amorphous Ca68Ti20Mg12 alloy (at.%) by r2SCAN (remark: a learned potential made the glass; the alloy has partly unmixed) => specific heat capacity in the harmonic approximation at 500 K 0.619 kJ/(kg K), specific heat capacity in the harmonic approximation at 600 K 0.621 kJ/(kg K)
amorphous Pb46Bi39W15 oxide by r²SCAN+rVV10 (remark: a learned potential made the glass) => specific heat capacity in the harmonic approximation at 500 K 0.252 kJ/(kg K), specific heat capacity in the harmonic approximation at 600 K 0.258 kJ/(kg K)
a-(Nb2O5)0.307(TiO2)0.497(SiO2)0.196 by r²SCAN+rVV10 (remark: a learned potential made the glass) => specific heat capacity in the harmonic approximation at 500 K 0.685 kJ/(kg K), specific heat capacity in the harmonic approximation at 600 K 0.714 kJ/(kg K)
a-Si0.68B0.17Al0.09Ba0.06O1.294N0.344 by r²SCAN+rVV10 (remark: a learned potential made the glass) => specific heat capacity in the harmonic approximation at 500 K 0.890 kJ/(kg K), specific heat capacity in the harmonic approximation at 600 K 0.952 kJ/(kg K)
a-Si57H43 (1.769 g/cm3) by r²SCAN+rVV10 (remark: a learned potential made the glass) => specific heat capacity in the harmonic approximation at 500 K 1.15 kJ/(kg K), specific heat capacity in the harmonic approximation at 600 K 1.21 kJ/(kg K)
amorphous C57Si32H11 at 2.362 g/cm³ by r²SCAN+rVV10 (remark: a learned potential made the glass) => specific heat capacity in the harmonic approximation at 100 K 0.184 kJ/(kg K), specific heat capacity in the harmonic approximation at 150 K 0.355 kJ/(kg K), specific heat capacity in the harmonic approximation at 200 K 0.520 kJ/(kg K), specific heat capacity in the harmonic approximation at 250 K 0.667 kJ/(kg K), specific heat capacity in the harmonic approximation at 300 K 0.793 kJ/(kg K), specific heat capacity in the harmonic approximation at 400 K 0.987 kJ/(kg K)
amorphous B77C12Si6N5 at 1.938 g/cm³ by r²SCAN+rVV10 (remark: a learned potential made the glass) => specific heat capacity in the harmonic approximation at 500 K 1.55 kJ/(kg K), specific heat capacity in the harmonic approximation at 600 K 1.68 kJ/(kg K)
a-(Al2O3)0.626(HfO2)0.276(SrO)0.098 by r²SCAN+rVV10 (remark: a learned potential made the glass) => specific heat capacity in the harmonic approximation at 500 K 0.664 kJ/(kg K), specific heat capacity in the harmonic approximation at 600 K 0.696 kJ/(kg K)
a-(SnO2)0.56(ZnO)0.38(ZrO2)0.06 by r²SCAN+rVV10 (remark: a learned potential made the glass) => specific heat capacity in the harmonic approximation at 100 K 0.177 kJ/(kg K), specific heat capacity in the harmonic approximation at 150 K 0.261 kJ/(kg K), specific heat capacity in the harmonic approximation at 200 K 0.327 kJ/(kg K), specific heat capacity in the harmonic approximation at 250 K 0.375 kJ/(kg K), specific heat capacity in the harmonic approximation at 300 K 0.410 kJ/(kg K), specific heat capacity in the harmonic approximation at 400 K 0.454 kJ/(kg K)
a-Si0.51Al0.39Zr0.1O0.921N0.589 by r²SCAN+rVV10 (remark: a learned potential made the glass) => specific heat capacity in the harmonic approximation at 500 K 0.886 kJ/(kg K), specific heat capacity in the harmonic approximation at 600 K 0.940 kJ/(kg K)
amorphous Co69Y24B7 alloy (at.%) by r2SCAN (remark: a learned potential made the glass) => specific heat capacity in the harmonic approximation at 500 K 0.386 kJ/(kg K), specific heat capacity in the harmonic approximation at 600 K 0.389 kJ/(kg K)
a-Hf0.74Y0.15Si0.11O1.4N0.35 by r²SCAN+rVV10 (remark: a learned potential made the glass) => specific heat capacity in the harmonic approximation at 100 K 0.124 kJ/(kg K), specific heat capacity in the harmonic approximation at 150 K 0.183 kJ/(kg K), specific heat capacity in the harmonic approximation at 200 K 0.229 kJ/(kg K), specific heat capacity in the harmonic approximation at 250 K 0.264 kJ/(kg K), specific heat capacity in the harmonic approximation at 300 K 0.290 kJ/(kg K), specific heat capacity in the harmonic approximation at 400 K 0.324 kJ/(kg K)